Calculated properties

At the LDA level, PtAl6Ge2 (P-62m) shows a cell volume of 147.1 Å³ and a number of atoms in the cell of 9.
According to PBEsol, MnFe3Ni4 (P2/m) has a cell volume (Z = 1) of 86.05 Å³.
According to r2SCAN, Ta2SnO6 (C2/m) has a cell volume (Z = 2) of 260.7 Å³.
At the PET-MAD-S 1.6 (machine-learned potential) level, ScP2S4I (P4/mmm) shows a cell volume (Z = 1) of 196.3 Å³ and a volume per atom of 24.54 Å³.